Q: What does DFT-PBE give for C3ThU (I213, cubic)?
A: The total magnetic moment per formula unit is 0.00 μB.

Task: estimate the DFT (r2SCAN) result for USi (uranium monosilicide) (Imma, orthorhombic).
Answer: total magnetic moment per formula unit 0.00 μB

Task: estimate the DFT (LDA) result for Mn3O4 (trimanganese tetroxide) (Fd-3m, cubic) (remark: another spin order may be lower).
Answer: total magnetic moment per formula unit 9.00 μB

Q: What does DFT (r2SCAN) give for BeCdO2 (Pna21, orthorhombic)?
A: The total magnetic moment per formula unit is 0.00 μB.

Task: estimate the r²SCAN+U result for Cr3F8 (P-1) (remark: the magnetic order is undecided).
Answer: total magnetic moment per formula unit 0.00 μB

Task: estimate the r²SCAN+U result for AlCe2O6V (P21/c, monoclinic).
Answer: total magnetic moment per formula unit 4.0 μB

Task: estimate the OFR2 result for As7IrNi7Se8Te (P1, triclinic).
Answer: total magnetic moment per formula unit 0.00 μB

Task: estimate the DFT (r2SCAN) result for La2LiMg3 (P63/mmc, hexagonal).
Answer: total magnetic moment per formula unit 0.00 μB

Q: What does hybrid DFT (HSE06) give for CaCdFe2Ge4O12 (C2, monoclinic) (remark: another spin order may be lower)?
A: The total magnetic moment per formula unit is 8.0 μB.

Q: What does DFT-PBE give for Mo2Se5Ta2Te3 (P3m1, trigonal)?
A: The total magnetic moment per formula unit is 0.00 μB.

Q: What does DFT (r2SCAN) give for CdNa3Sr3 (Imm2, orthorhombic)?
A: The total magnetic moment per formula unit is 0.00 μB.

Task: estimate the WC result for Gd3ScO (Pm-3m) (remark: not the ground state).
Answer: total magnetic moment per formula unit 21.59 μB